Computed values

We ran HSE on F on N's site in amorphous Al3O3N (mean over sites) (remark: this method failed its lab check in oxides; a learned potential made the glass) and found that its U_eff = E(q+1) + E(q−1) − 2E(q) at q = +1 is -1.08 eV. When Pb on Hf's site in amorphous HfSiO4 (mean over sites) is calculated with HSE (remark: this method failed its lab check; a learned potential made the glass), the U_eff = E(q+1) + E(q−1) − 2E(q) at q = -1 is -0.55 eV.